| formula | functional | remark | result |
|---|---|---|---|
| SnS on CdPSe3 | r²SCAN+rVV10 | - | E_b 15.3 meV/Å^2; interlayer distance 3.45 angstrom; interface dipole 0.0180 eV |
| 2D heterostructure SrFI/SiH | r²SCAN+rVV10 | - | E_b 6.71 meV/Å^2; interlayer distance 2.95 angstrom; interface dipole -0.0305 eV |
| arsenene on SnS2 | r²SCAN+rVV10 | - | E_b 11.78 meV/Å^2; interlayer distance 3.556 angstrom; interface dipole 0.029 eV |
| GeI2 on MoSi2N4 | r²SCAN+rVV10 | - | E_b 14.0 meV/Å^2; interlayer distance 3.49 angstrom; interface dipole 0.0733 eV |
| 2D heterostructure PbI2/MoSi2N4 | r²SCAN+rVV10 | - | E_b 13.1 meV/Å^2; interlayer distance 3.52 angstrom; interface dipole 0.0489 eV |
| 2D heterostructure SnS/MoTeSe | r²SCAN+rVV10 | - | E_b 20.23 meV/Å^2; interlayer distance 3.325 angstrom; interface dipole -0.148 eV |
| GeS on ZrSe3 | r²SCAN+rVV10 | - | E_b 16.69 meV/Å^2; interlayer distance 3.381 angstrom; interface dipole 0.076 eV |
| MoS2 on WSe2 | r²SCAN+rVV10 | - | E_b 17.7 meV/Å^2; interlayer distance 3.48 angstrom; interface dipole 0.0521 eV |
| Mo0.75W0.25Te2 on HfS2 | r²SCAN+rVV10 | unreliable, as it has next to no gap | E_b 15.71 meV/Å^2; interlayer distance 3.605 angstrom; interface dipole -0.158 eV |
| 2D heterostructure GaS/SiH | r²SCAN+rVV10 | - | E_b 8.25 meV/Å^2; interlayer distance 2.754 angstrom; interface dipole -0.005 eV |
| ZrSe2 on MoSTe | r²SCAN+rVV10 | unreliable, as it has next to no gap | E_b 16.5 meV/Å^2; interlayer distance 3.66 angstrom |
| Mo0.75W0.25Se2 on WTeSe | r²SCAN+rVV10 | - | E_b 17.45 meV/Å^2; interlayer distance 3.535 angstrom; interface dipole 0.001 eV |
| 2D heterostructure InSe/CdPSe3 | r²SCAN+rVV10 | - | E_b 11.9 meV/Å^2; interlayer distance 3.52 angstrom; interface dipole 0.0412 eV |
| 2D heterostructure BiI3/PtSeTe | r²SCAN+rVV10 | - | E_b 10.83 meV/Å^2; interlayer distance 3.838 angstrom; interface dipole 0.004 eV |
| 2D heterostructure ZrS2/ZrSeS | r²SCAN+rVV10 | - | E_b 13.5 meV/Å^2; interlayer distance 3.30 angstrom; interface dipole 0.00902 eV |
| 2D heterostructure ZrS2/HfNBr | r²SCAN+rVV10 | - | E_b 13.7 meV/Å^2; interlayer distance 3.41 angstrom; interface dipole 0.0896 eV |
| 2D heterostructure MoS2/PbI2 | r²SCAN+rVV10 | - | E_b 11.83 meV/Å^2; interlayer distance 3.591 angstrom; interface dipole 0.08 eV |
| GaSe on ZnPS3 | r²SCAN+rVV10 | - | E_b 13.0 meV/Å^2; interlayer distance 3.58 angstrom; interface dipole 0.0281 eV |
| PbFI on SnSe2 | r²SCAN+rVV10 | - | E_b 10.76 meV/Å^2; interlayer distance 3.702 angstrom; interface dipole -0.055 eV |